Task: estimate the r²SCAN result for amorphous iron-chromium-boron (78 at.% Fe, 9 at.% Cr and 13 at.% B) (remark: a learned potential made the glass; this method failed its lab check).
Answer: κ_lat at room temperature 0.96 W/m·K

Q: What does r²SCAN give for amorphous iron-tantalum-boron (71 at.% Fe, 17 at.% Ta and 12 at.% B) (remark: a learned potential made the glass; this method failed its lab check)?
A: The κ_lat at room temperature is 0.61 W/m·K.

Q: What does r²SCAN give for amorphous Fe80.2B11.2Si8.6 (remark: a learned potential made the glass; this method failed its lab check)?
A: The κ_lat at room temperature is 0.91 W/m·K.

Task: estimate the r²SCAN result for amorphous iron-boron-phosphorus (65 at.% Fe, 29 at.% B and 6 at.% P) (remark: a learned potential made the glass; this method failed its lab check).
Answer: κ_lat at room temperature 0.82 W/m·K

Q: What does r²SCAN give for amorphous iron-chromium-cobalt-boron (71 at.% Fe, 10 at.% Cr, 5 at.% Co and 14 at.% B) (remark: a learned potential made the glass; this method failed its lab check)?
A: The κ_lat at room temperature is 0.94 W/m·K.